Computed values

| Compound | Space group | Theory | Re ε_r at 633 nm wavelength | ε_2 at 633 nm |
|---|---|---|---|---|
| orthorhombic SnZn2Ir2RhY3 | Amm2, No. 38 | r2SCAN | -2.1 | 16 |
| orthorhombic Rh2Ni3La | Cmmm, No. 65 | r2SCAN | -13 | 26 |
| cubic Cu4PtHf | F-43m, No. 216 | r2SCAN | 13 | 11 |
| rhombohedral CuIr3Ce2 | R-3m, No. 166 | r2SCAN | -1.1 | 28 |
| La2SiN3 | Cmce | r2SCAN | 2.1 | 1.7 |
| cubic Pb2Ca6N | Fm-3m, No. 225 | r2SCAN | 15 | 17 |
| Li2IrGa | F-43m | r2SCAN | -9.6 | 16 |
| tetragonal Ga8RuSc2 | P4/mmm, No. 123 | r2SCAN | 1.0 | 31 |
| KAu4Sn2 | I-4c2 | r2SCAN | -2.8 | 18 |
| orthorhombic PtBa4Si3 | Pmm2, No. 25 | r2SCAN | 4.7 | 11 |
| orthorhombic Ga2Mg3Sr | Immm, No. 71 | r2SCAN | -1.9 | 28 |
| orthorhombic IrSrSi | Cmce, No. 64 | r2SCAN | -1.9 | 8.8 |
| Sr3Al2HfO9 | P-3m1 | r2SCAN | 1.3 | 0.61 |
| orthorhombic Y4SbS2 | Cmcm, No. 63 | r2SCAN | -1.1 | 10 |
| tetragonal ZnPtPd2 | P4/mmm, No. 123 | r2SCAN | -10 | 21 |
| MgSc3S4 | I4/mmm | r2SCAN | -4.1 | 2.4 |